DFT results

TaNiSi (F4̄3m); DFT (PBEsol); volume per atom: 14.7 Å^3/atom
TaMnIrAl (F4̄3m); DFT (r2SCAN); theoretical Eg: 0.28 eV
NbSe₂ (niobium(IV) selenide) (P6₃/mmc); HSE03; density of states within about 0.4 eV of the Fermi energy: 0.545 states/eV per atom
K₂NaIrH₆ (Fm3̄m), ε_biax = +1.6% in the (110) plane; DFT (PBEsol) (remark: without LO-TO splitting); highest phonon wavenumber at q = 0 (without LO–TO splitting): 2019 1/cm
AlB2-type VB2 (P6/mmm); DFT (PBEsol); lowest ω_opt(Γ) (< 0 if imaginary): 486.7 1/cm
ZrTa₂O₇ (Cm); DFT (r2SCAN); magnetic moment: 0.00 Bohr magnetons per atom
SrYAgSSe2 (Cmcm); PET-MAD-S 1.6+D3(BJ) (machine-learned potential); ΔHf: -1.85 eV/atom
rutile tin(IV) oxide; DFT (r2SCAN); square root of the c-axis mean-square displacement (MSD) of Sn at 298 K: 0.048 Å; rms displacement of Sn perpendicular to c at 298 K: 0.057 Å; square root of the c-axis mean-square displacement (MSD) of O at 298 K: 0.062 Å; rms displacement of O perpendicular to c at 298 K: 0.079 Å